First-principles data

Crystal; Space group; Case; experiment; Functional; Remark; Result
AlGaNSb; P3m1, No. 156; -; -; PET-MAD-S 1.6 (machine-learned potential); doubtful: the cell is unstable against strain in DFT; "isotropic shear modulus μ (Hill approximation) 21.65 GPa; aggregate Young's modulus Y (VRH) 58.55 GPa; C11 158.6 GPa; C12 75.84 GPa; C13 6.17 GPa; C33 124.0 GPa"
Al₂ScN₃; P3m1, No. 156; -; -; PBEsol; -; "isotropic shear modulus μ (Hill approximation) 60.45 GPa; aggregate Young's modulus Y (VRH) 162.8 GPa; C11 307.8 GPa; C12 115.6 GPa; C13 92.36 GPa"
AlSrSiH; P3m1, No. 156; -; -; r2SCAN; -; "isotropic shear modulus μ (Hill approximation) 44.62 GPa; aggregate Young's modulus Y (VRH) 105.8 GPa; C11 151.1 GPa; C12 39.63 GPa; C13 22.44 GPa"
InAl2P2As; P3m1; -; -; PET-OMAD-S (machine-learned potential); -; "isotropic shear modulus μ (Hill approximation) 33.76 GPa; aggregate Young's modulus Y (VRH) 87.50 GPa; C11 120.8 GPa; C12 49.30 GPa; C13 40.94 GPa; C33 139.7 GPa"
Pt5InP; P4/mmm; -; -; PET-OMAD-S (machine-learned potential); -; "isotropic shear modulus μ (Hill approximation) 61.33 GPa; aggregate Young's modulus Y (VRH) 168.3 GPa; C11 287.7 GPa; C12 207.6 GPa; C13 165.1 GPa; C33 319.0 GPa"
GaBAsSb; R3m, No. 160; biaxial ε_∥ = +2.4%, (0001) plane; -; PBEsol; -; "isotropic shear modulus μ (Hill approximation) 54.87 GPa; aggregate Young's modulus Y (VRH) 130.3 GPa; C11 143.7 GPa; C12 28.35 GPa; C13 26.99 GPa"
AlGa₂PSb₂; I4̄m2, No. 119; -; -; PET-OMat-S (machine-learned potential); -; "isotropic shear modulus μ (Hill approximation) 32.66 GPa; aggregate Young's modulus Y (VRH) 81.14 GPa; C11 103.6 GPa; C12 19.06 GPa; C13 36.08 GPa; C33 82.53 GPa"
Cu₃Ni; Pm3̄m, No. 221; -; -; PW91; -; "isotropic shear modulus μ (Hill approximation) 51.48 GPa; aggregate Young's modulus Y (VRH) 139.5 GPa; C11 185.9 GPa; C12 147.9 GPa; C44 97.72 GPa; Hill-averaged Poisson ratio 0.355"
D022 TaNi3; I4/mmm; -; -; EAM (force field); -; "isotropic shear modulus μ (Hill approximation) 86.60 GPa; aggregate Young's modulus Y (VRH) 229.6 GPa; C11 305.2 GPa; C12 208.2 GPa; C13 169.8 GPa; C33 276.8 GPa"
thallium bismuth selenide (TlBiSe₂); C2/m, No. 12; -; -; PET-OMAD-S (machine-learned potential); -; "isotropic shear modulus μ (Hill approximation) 19.02 GPa; aggregate Young's modulus Y (VRH) 49.15 GPa; Hill-averaged Poisson ratio 0.292; v_L (polycrystal) 2.795 km s⁻¹; polycrystalline transverse sound velocity 1.515 km s⁻¹; Debye temperature derived from elastic moduli 164.5 K"
sodium indate (NaInO₂); R3̄m, No. 166; -; -; LDA; -; "isotropic shear modulus μ (Hill approximation) 64.08 GPa; aggregate Young's modulus Y (VRH) 160.9 GPa; C11 243.3 GPa; C12 83.15 GPa; C13 53.16 GPa"
sodium bismuth sulfide (NaBiS₂); R3̄m, No. 166; -; -; PET-OMAD-S (machine-learned potential); -; "isotropic shear modulus μ (Hill approximation) 25.89 GPa; aggregate Young's modulus Y (VRH) 64.39 GPa; C11 84.24 GPa; C12 26.03 GPa; C13 25.05 GPa; C33 60.64 GPa"
rock-salt strontium sulfide; -; P = 1 GPa; -; PBEsol; -; "isotropic shear modulus μ (Hill approximation) 35.87 GPa; aggregate Young's modulus Y (VRH) 89.12 GPa; C11 134.0 GPa; C12 19.39 GPa; C44 25.97 GPa"
CuCoNb₂; Pm, No. 6; -; -; PET-OMat-S (machine-learned potential); -; "isotropic shear modulus μ (Hill approximation) 62.82 GPa; aggregate Young's modulus Y (VRH) 168.9 GPa; Hill-averaged Poisson ratio 0.344; v_L (polycrystal) 5.504 km s⁻¹; polycrystalline transverse sound velocity 2.683 km s⁻¹; Debye temperature derived from elastic moduli 366.6 K"
NbSiC₂; P6₃mc, No. 186; -; -; PET-OMat-S (machine-learned potential); -; "isotropic shear modulus μ (Hill approximation) 77.70 GPa; aggregate Young's modulus Y (VRH) 204.3 GPa; C11 327.0 GPa; C12 128.5 GPa; C13 83.71 GPa; C33 409.8 GPa"
NiHfSi; F4̄3m, No. 216; -; -; PET-OMat-S (machine-learned potential); -; "isotropic shear modulus μ (Hill approximation) 94.28 GPa; aggregate Young's modulus Y (VRH) 236.3 GPa; C11 293.8 GPa; C12 92.59 GPa; C44 90.29 GPa; Hill-averaged Poisson ratio 0.253"
Al₂RuCo; P4/mmm, No. 123; superlattice with a 1 + 1 repeat; -; PBEsol; -; "isotropic shear modulus μ (Hill approximation) 117.7 GPa; aggregate Young's modulus Y (VRH) 295.9 GPa; free-carrier plasma energy averaged over all directions 5.191 eV; basal-plane Drude plasma energy ħω_p 5.371 eV; Drude plasma frequency for light polarized along c 4.811 eV; ⟨ρλ⟩ (orientational average) 9.700 10⁻¹⁶ Ω m²"
CsAu; Pm-3m; -0.5% biaxial strain in the (001) plane; -; PBEsol; -; "isotropic shear modulus μ (Hill approximation) 8.36 GPa; aggregate Young's modulus Y (VRH) 21.33 GPa; strain energy 0.203 meV/atom; average in-plane normal stress (+ tensile, − compressive) -0.109 GPa; Hill-averaged Poisson ratio 0.276"
ferroelectric LiNbO3; R3c; -; shear modulus = 68 GPa, Young's modulus = 170 GPa, C11 = 203 GPa (single crystal, constant field), C12 = 53 GPa (single crystal), C13 = 75 GPa (single crystal); PBEsol; -; "isotropic shear modulus μ (Hill approximation) 67.21 GPa; aggregate Young's modulus Y (VRH) 169.0 GPa; C11 202.4 GPa; C12 61.22 GPa; C13 71.46 GPa"
Sn₃As₄; P6₃/m, No. 176; -; -; PET-OMat-S (machine-learned potential); -; "isotropic shear modulus μ (Hill approximation) 8.88 GPa; aggregate Young's modulus Y (VRH) 24.04 GPa; C11 38.52 GPa; C12 25.45 GPa; C13 16.66 GPa; C33 51.28 GPa"
stumpflite (PtSb); -; -; -; MACE-MPA-0 (machine-learned potential); -; "isotropic shear modulus μ (Hill approximation) 30.92 GPa; aggregate Young's modulus Y (VRH) 85.45 GPa; C11 159.8 GPa; C12 104.9 GPa; C13 83.47 GPa; C33 224.3 GPa"
VTiC₂; P4/mmm, No. 123; -; -; PET-OMat-S (machine-learned potential); -; "isotropic shear modulus μ (Hill approximation) 194.0 GPa; aggregate Young's modulus Y (VRH) 472.7 GPa; C11 528.0 GPa; C12 175.7 GPa; C13 130.9 GPa; C33 587.6 GPa"
HgTiN2; P3m1; -; -; PBE; -; "isotropic shear modulus μ (Hill approximation) 33.22 GPa; aggregate Young's modulus Y (VRH) 91.58 GPa; C11 180.2 GPa; C12 108.4 GPa; C13 78.93 GPa"
ordered Cd₀.₅Hg₀.₅Se; P4̄m2, No. 115; -; -; LDA; -; "isotropic shear modulus μ (Hill approximation) 15.24 GPa; aggregate Young's modulus Y (VRH) 42.03 GPa; highest Γ-point phonon frequency of the simulation cell 191.5 cm⁻¹; excess enthalpy over a mechanical mixture of F4̄3m HgSe and F4̄3m CdSe 4.198 meV/atom; Hill-averaged Poisson ratio 0.379; v_L (polycrystal) 3.330 km s⁻¹"
ZrSSe; P3m1, No. 156; in the unit cell of SnSSe; -; PBE+D3(BJ); -; "isotropic shear modulus μ (Hill approximation) 21.40 GPa; aggregate Young's modulus Y (VRH) 52.94 GPa; C11 111.9 GPa; C12 20.79 GPa; C13 9.73 GPa"
indium fluoride (InF₃); R3̄c, No. 167; -; -; PET-OMAD-S (machine-learned potential); -; "isotropic shear modulus μ (Hill approximation) 20.23 GPa; aggregate Young's modulus Y (VRH) 44.32 GPa; C11 40.17 GPa; C12 -9.74 GPa; C13 18.84 GPa; C33 58.67 GPa"
CaGaGeH; P3m1; -; -; PET-OMAD-S (machine-learned potential); -; "isotropic shear modulus μ (Hill approximation) 33.35 GPa; aggregate Young's modulus Y (VRH) 82.99 GPa; C11 130.9 GPa; C12 46.58 GPa; C13 27.08 GPa; C33 62.81 GPa"
Hg4SeTe3; P-4m2; -; -; Stillinger-Weber (force field); -; "isotropic shear modulus μ (Hill approximation) 15.21 GPa; aggregate Young's modulus Y (VRH) 40.96 GPa; C11 66.61 GPa; C12 29.76 GPa; C13 36.85 GPa; C33 59.39 GPa"
Hg₂Ir; P4/mmm, No. 123; -; -; PET-OMAD-S (machine-learned potential); -; "isotropic shear modulus μ (Hill approximation) 50.32 GPa; aggregate Young's modulus Y (VRH) 133.4 GPa; C11 220.5 GPa; C12 31.57 GPa; C13 110.0 GPa; C33 228.8 GPa"
rock-salt rubidium hydride; -; -; -; PET-OMAD-S (machine-learned potential); -; "isotropic shear modulus μ (Hill approximation) 9.05 GPa; aggregate Young's modulus Y (VRH) 22.69 GPa; C11 30.86 GPa; C12 7.51 GPa; C44 7.63 GPa; Hill-averaged Poisson ratio 0.253"
Y₄SbAsS₃; P6̄m2, No. 187; -; -; SevenNet-l3i5 (machine-learned potential); -; "isotropic shear modulus μ (Hill approximation) 18.41 GPa; aggregate Young's modulus Y (VRH) 50.12 GPa; C11 80.96 GPa; C12 61.58 GPa; C13 38.82 GPa; C33 101.8 GPa"
VTa₃C₂; P3m1, No. 156; -; -; PET-OMat-S (machine-learned potential); -; "isotropic shear modulus μ (Hill approximation) 104.7 GPa; aggregate Young's modulus Y (VRH) 272.7 GPa; C11 419.6 GPa; C12 126.0 GPa; C13 137.3 GPa; C33 425.6 GPa"